Simulation summary

1. monoclinic intermetallic Sr$_3$Au$_8$In$_3$ (C2/m): r²SCAN D(E$_F$) 0.41 per eV per atom
2. monoclinic intermetallic La$_5$Sn$_2$ (C2/c): r²SCAN D(E$_F$) 1.00 per eV per atom
3. cubic barium magnesium manganese oxide BaMg$_4$Mn$_6$O$_{15}$ (Im-3m): r2SCAN+U D(E$_F$) 0.061 per eV per atom
4. tetragonal intermetallic Sc$_2$ZrNi$_2$ (P4/mbm): r²SCAN D(E$_F$) 0.84 per eV per atom
5. rhombohedral lanthanum rhodium silicide La$_2$Rh$_3$Si (R-3m): r²SCAN D(E$_F$) 0.46 per eV per atom
6. monoclinic lanthanum yttrium scandium antimonide LaY$_2$ScSb$_4$ (P2/m): r2SCAN+rVV10 D(E$_F$) 0.11 per eV per atom
7. tetragonal intermetallic BaCa$_2$Au$_2$ (I4/mmm): r²SCAN D(E$_F$) 0.57 per eV per atom
8. Mg3Pt7 (C2/m): r²SCAN D(E$_F$) 0.61 per eV per atom